First-principles data

According to DFT (r2SCAN), hexagonal Ti6Bi2As (P-62m) has an E_hull of 30 meV/atom, an atomization energy per atom of 4.40 eV/atom, a Fermi-level density of states of 0.85 per eV per atom, an unenhanced Sommerfeld coefficient γ of 18.09 mJ/(mol K²), a theoretical density of 7.71 g/cc and a DFT+SOC formation energy of -0.427 eV/atom. According to DFT (r2SCAN), β-SrCN2 (R-3m) has a vibrational contribution to the entropy at 50 K of 8.0 J/(mol K), a vibrational contribution to the entropy at 100 K of 26.4 J/(mol K), a vibrational contribution to the entropy at 200 K of 60.4 J/(mol K), a vibrational contribution to the entropy at 298 K of 86.4 J/(mol K), a vibrational contribution to the entropy at 600 K of 140.4 J/(mol K) and a vibrational contribution to the entropy at 1000 K of 185.6 J/(mol K).